Simulation summary

Crystal, Symmetry, Case, Functional, Remark, Result
SrMg5P4, P-3m1, +2.25% shear strain between [11-20] and [0001], HSE03, -, calculated bandgap 1.69 eV
"interfacial Cl interstitial, NiGe(001) on Ge(001)", -, 1.03×10¹⁴ per cm², r2SCAN, another sort of site lies lower; the Fermi level reaches a band edge; an idealized interface; this method failed its lab check, n-SBH shift relative to the undoped interface 0.01 eV
rhombohedral Cs2Zr(BO3)2, "R-3m, rhombohedral", -, r²SCAN+rVV10, -, formation energy from the elements -2.84 eV atom⁻¹
tetragonal ordered Cs0.5Li0.5AgCl2, "I-42m, tetragonal", -, r²SCAN+rVV10, -, absolute value of the nuclear quadrupole coupling constant of lithium 0.015 MHz; highest NQR transition frequency for Li 0.007 MHz; V_zz(Ag) 11.8 ×10²¹ V/m²; asymmetry parameter η of the Ag EFG tensor 0.00; V_zz(Cl) 8.80 ×10²¹ V/m²; asymmetry parameter η of the Cl EFG tensor 0.54
orthorhombic RaTm2O4, "Cmcm, orthorhombic", -, r2SCAN, 4f moments left out, net magnetic moment μ 0.00 μB/atom
orthorhombic Mg2GaAsN4, "Pmn21, orthorhombic", -, Boltzmann equation in the hybrid HSE06, -, "κ_C/(κ_P + κ_C) at 300 K (phonon BTE, HSE06) 0.37 %; anisotropy factor κ_lat(max)/κ_lat(min) at T = 300 K from the BTE with the HSE06 hybrid functional 1.46; smallest eigenvalue of κ_lat (HSE06, phonon BTE, T = 300 K) 46.89 W/(m K); HSE06 mean relative line width of the phonon modes at 300 K from the Peierls-Boltzmann equation 0.52 %; direction-averaged lattice thermal conductivity κ_lat at 300 K from the HSE06 phonon BTE 61.09 W/(m K); directionally averaged HSE06 κ_L at 300 K with 20 nm grains 9.21 W/(m K)"
V10Ge6B, P-31m, -, r2SCAN, -, absolute value of the nuclear quadrupole coupling constant of boron 0.341 MHz; highest NQR transition frequency for B 0.170 MHz
palmierite-type Ba3Nb2O8, -, -, HSE06, -, net magnetic moment μ 0.00 μB/atom